With r²SCAN, we obtain for triclinic CuO8W2Zn (P1, #1) an elastic stiffness C44 of 63.8 GPa, an elastic stiffness C55 of 37.8 GPa, an elastic stiffness C66 of 70.2 GPa, an elastic stiffness C14 of -12.0 GPa, an elastic stiffness C15 of -40.5 GPa and an elastic stiffness C16 of -29.2 GPa.